r²SCAN+U run on triclinic MgNiP2O7 (P-1), at a temperature of 600 K finished: lattice thermal conductivity along the a axis within a single 100 nm grain = 2.4 W m⁻¹ K⁻¹, phonon thermal conductivity in the b direction inside one 100 nm grain = 2.9 W m⁻¹ K⁻¹, lattice thermal conductivity κL of an individual 100 nm crystallite along the c axis = 2.7 W m⁻¹ K⁻¹
r²SCAN run on Pa2S3 (Pnma) finished: avg. Bader charge (Pa) = 1.91 e, avg. Bader charge (S) = -1.27 e
r²SCAN+U run on triclinic iron titanium oxide (Fe3TiO6) (P1) finished: bulk modulus B0 = 201 GPa
HSE run on monoclinic KSbCl6 (C2/c) finished: calculated band gap = 3.28 eV
GGA-PBEsol run on rhombohedral Nb2CSb (R-3m) finished: cell volume per atom = 15.7 Å³/atom
r²SCAN run on AgScV2O7 (C2) finished: mean vibrational wavenumber of the Ag sublattice = 74 1/cm, mean vibrational wavenumber of the Sc sublattice = 259 1/cm, mean vibrational wavenumber of the V sublattice = 408 1/cm, mean vibrational wavenumber of the O sublattice = 418 1/cm
r²SCAN+rVV10 run on C2H9GaN2 (Cc) finished: energy above the convex hull = 270 meV/atom, cohesive energy per atom = 3.58 eV per atom, ρ = 1.74 g cm⁻³
r²SCAN+rVV10 run on 3C-Ag (110)/wurtzite-stannite Cu2CdSiS4 (010) (remark: this method failed a lab check: work of separation) finished: interfacial work of separation = 0.824 J m⁻²